Simulation summary

compound & space group & system & theory & remark & result & lab value \\
\hline
LaCu2Ga3 & P6/mmm & - & DFT (r2SCAN) & - & volume 17 Å³/atom & - \\
Ca-Hf-Cu-Al compound CaHfCu$_{4}$Al$_{2}$ & P$\bar{6}$m2 & Mo atom occupying a Hf lattice site (Mo$_\text{Hf}$), 1 out of 4 & r²SCAN+SOC & - & substitution energy 1.8 eV & - \\
lanthanum manganese selenide (LaMnSe$_{3}$) & P2$_{1}$/c & - & r²SCAN+rVV10 & - & hole mass (at 2° from c) 0.31 m_e; hole mass (along b) 1.0 m_e; hole mass (at 2° from the normal to the bc plane) 2.4 m_e & - \\
Sm3Tl5 & Cmcm & - & DFT (r2SCAN) & - & width of hyperbolic range 0.00 eV; mean interband ε2 from 800 to 2500 nm 41 & - \\
Sr-La compound SrLa & P4/nmm & - & WC & doubtful & mean Fermi velocity 1.787 10⁵ m/s & - \\
GaTaSe2 & P-6m2 & - & DFT (r2SCAN) & - & band centre from the Fermi level (filled shells, Se 4p) -3.59 eV & - \\
La-Y-Au compound La$_{3}$Y$_{2}$Au$_{3}$ & Immm & - & DFT (r2SCAN) & - & absorption of a small sphere in water (400 to 700 nm) 25 μm²/μm³; absorption of a small sphere in water (700 to 1350 nm) 6.0 μm²/μm³ & - \\
ordered LaSb$_{0.75}$As$_{0.25}$ & Cmmm & - & r²SCAN+rVV10 & - & colour CIELAB (L*) 65; colour CIELAB (a*) 0.00; colour CIELAB (b*) -4; colour CIELAB (C*) 4 & - \\
BaCa2(CO3)2F2 & Cmcm & - & DFT (r2SCAN) & - & shear modulus 33.7 GPa; Young's modulus 86.5 GPa; Poisson ratio 0.28; density 3.63 g/cm³; hydrostatic bulk modulus 63.8 GPa; universal anisotropy index 0.16 & density 3.62 g/cm³ (podlesnoite) \\
aluminum vanadium oxide (AlV$_{7}$O$_{16}$) & C2/c & - & r²SCAN+U & - & volume 10 Å³/atom & - \\
Rh2GaB2 & I4/mmm & - & DFT (r2SCAN) & - & field gradient Vzz (Rh) -3.43 ×10²¹ V/m²; field gradient's asymmetry (Rh) 0.00; field gradient Vzz (Ga) 2.02 ×10²¹ V/m²; field gradient's asymmetry (Ga) 0.00; quadrupole coupling size (Ga) 8.34 MHz; highest NQR line (Ga) 4.17 MHz & - \\
calcium ruthenium phosphide (Ca$_{2}$RuP$_{4}$) & Pbca & - & DFT (r2SCAN) & - & electron mass (along c) 0.22 m_e; electron mass (along b) 0.55 m_e; electron mass (along a) 1.9 m_e & - \\